Calculated properties

- HgCdTe2 (space group I-42d), electrons: HSE06 with spin–orbit coupling Seebeck coefficient at 600 K (doping 1e+18 per cm³) -215 μV/K, Seebeck coefficient at 600 K (doping 1e+19 per cm³) -84 μV/K
- Sb2Ga2SSe5 (space group No. 8): PET-MAD-S 1.6+D3(BJ) (machine-learned potential) (remark: without LO-TO splitting) highest zone-center phonon 240 cm-1
- Nb2PtAl3 (space group No. 194): r2SCAN (remark: metallic, and in good metals electrons carry most of the heat) electronic thermal conductivity by Wiedemann Franz at 300 K 43 W/(m K), bulk over shear modulus 1.58, longitudinal sound speed 6.35 km/s, transverse sound speed 3.72 km/s, mean sound speed 4.12 km/s, Debye temperature 491 K, minimum lattice thermal conductivity 1.2 W/(m K)
- Ba2Ca(BO3)2 (space group No. 12): r2SCAN electronic permittivity 3.22, ionic permittivity 8.56, refractive index 1.79, birefringence 0.108, reflectance below the gap 0.081, electronic polarisability 15.5 Å³ per formula unit